With r²SCAN, we obtain for triclinic Bi6O18RuTi3 (space group #1) a magnetisation of 0.064 T and a spin polarisation at Fermi level of 100 %.
With PBEsol, we obtain for cubic InMgRh(110) surface (space group #216) a work function of 4.03 eV.
Calculations on trigonal In6IrSr2 (space group #164) with r²SCAN yield a mean Bader basin volume (Sr) of 20.2 Å³, a mean Bader basin volume (Ir) of 27.9 Å³ and a mean Bader basin volume (In) of 27.4 Å³.
Calculations on orthorhombic CoGa2La5 (space group #55) with r²SCAN yield a magnetic moment of 0.00 μB per atom.
Calculations on TiAl(101) on LaOBr(001) (matlockite structure) with r2SCAN+rVV10 (remark: this method failed a lab check: a work of adhesion's change between two substrates) yield a work of separation of 0.340 J/m², a work of adhesion (at most twice the metal's surface energy) of 0.344 J/m² and a contact angle of 146 degrees.
Calculations on Cl substituting for O in orthorhombic AlGaO3 (space group #33) (4a site, fractional coordinates 0.03, 0.34, 0.06, growth limit where the defect forms most readily) with r2SCAN with HSE06 band edges (remark: further charges may be stable) yield a formation energy with Fermi level in mid gap of 1.72 eV.
Calculations on SiO2/Si(110):Cu_i, graded interface (1.59 × 10¹⁴ atoms per square centimeter) with HSE06 (remark: another sort of site lies lower; a nearly equal site gives another shift; an idealized interface; this method failed its lab check) yield a segregation energy (from the interior of Si) of -0.02 eV.
With r2SCAN+U, we obtain for monoclinic CuNiO2 (space group #12) an elastic constant (C11) of 220 GPa, an elastic constant (C12) of 106 GPa, an elastic constant (C13) of 111 GPa, an elastic constant (C22) of 398 GPa, an elastic constant (C23) of 172 GPa and an elastic constant (C33) of 358 GPa.
With r2SCAN+rVV10 with HSE06 band edges, we obtain for P21/c Ba3As14(010) on R3m BaTiO3(11-20) a valence offset (film less substrate) of 2.03 eV and a conduction offset (film less substrate) of 0.13 eV.
Calculations on monoclinic Cs4F5Rb (space group #12) with r²SCAN yield a static dielectric constant of 8.0.
Calculations on monoclinic AsFNi (space group #4) with r²SCAN yield a gap slope with pressure of -11.7 meV/GPa, a calculated gap slope with log volume of 1.13 eV, a calculated least direct gap slope with log volume of 1.59 eV, a log moment slope with log volume of 0.97 and a hydrostatic bulk modulus of 96.3 GPa.
With SCAN+rVV10, we obtain for tetragonal Ag6O8SSi (space group #141) (remark: doubtful: it includes the strain energy of another functional's geometry) a formation energy of -1.14 eV per atom.
With HSE06, we obtain for cubic AuFe4Zr (space group #216) (-1% isotropic strain within the (001) plane) a calculated band gap of 0.00 eV.
With r²SCAN, we obtain for monoclinic Ge2O6Si (space group #14) a magnetic moment of 0.00 μB per atom.
With r²SCAN, we obtain for orthorhombic Ba2F2S3V (space group #62) a highest phonon frequency of 526 cm-1, a mean phonon frequency of 193 cm-1, a Debye temperature of the mean phonon frequency of 371 K, a widest phonon gap of 33 cm-1, a zero point energy of 36.0 meV/atom and an isochoric specific heat at 298 K of 0.397 J/(g K).
Calculations on tetragonal AuCs3I2 (space group #139) (in the unit cell of Rb3AuI2) with r2SCAN+D3(BJ) yield a mean electronic relative permittivity of 3.293, a long-wavelength refractive index (mean over directions) of 1.815 and a birefringence (extraordinary less ordinary index) of -0.004.
With r²SCAN, we obtain for Ruddlesden-Popper Fe2O6Sr3 (space group #139) ([001], [110] shear strain component = +1.5%) (remark: not the ground state) a mean distance to the nearest neighbour of 2.088 Å, a shortest distance from Fe to its first shell of neighbours of 1.893 Å and a longest distance from Fe to its first shell of neighbours of 1.975 Å.
Calculations on monoclinic CuO6TeZn2 (space group #14) with r2SCAN+U yield an energy above hull of 33 meV/atom, a density of 6.49 g/cm³ and a formation energy with spin-orbit coupling of -1.325 eV/atom.
With r2SCAN+rVV10, we obtain for tetragonal SiTe4Tl2Zn (space group #121) an electrons per atom (filled shells, Tl 6s) of 1.8, a band centre from the valence band top (filled shells, Tl 6s) of -4.85 eV, an electrons per atom (filled shells, Tl 6p) of 1.2, an electrons per atom (filled shells, Zn 3d) of 10, a band centre from the valence band top (filled shells, Zn 3d) of -6.83 eV and an electrons per atom (filled shells, Si 3p) of 2.5.
Calculations on orthorhombic AgGa2GeSr (space group #44) with r²SCAN yield an absorption of a small sphere in water (400 to 700 nm) of 13 μm²/μm³ and an absorption of a small sphere in water (700 to 1350 nm) of 6.7 μm²/μm³.
With PBEsol, we obtain for monoclinic CdIn2Se2Te2 (space group #5) a volume of 31.5 Å³ per atom.
With r²SCAN, we obtain for monoclinic CFN2Y (space group #11) a hole mass (along a) of 0.46 m_e and a hole mass (along b) of 0.91 m_e.
With r2SCAN+rVV10, we obtain for the lead sulfide (100) [Fm-3m]/cadmium tin phosphide (100) [I-42d] interface a work of separation of 0.32 J/m², a shortest distance across of 2.93 Å and an interface dipole of 0.13 eV.
With r²SCAN, we obtain for monoclinic Se4V2Zr (space group #8) (at 600 kelvin) a cubic forces at classical thermal displacements percent of harmonic of 25, a four phonon percent of heat carrying phonons scattering of 7 and a tunnelling percent of conductivity of 6.